DFT results

[r2SCAN+rVV10] Ca4Pd3Sb8 (space group No. 115): conventional cell volume (Z = 1) = 383.6 Å³
[DFT (PBEsol)] LaAsP2 (space group No. 12): unit-cell volume (Z = 4) = 329.5 Å³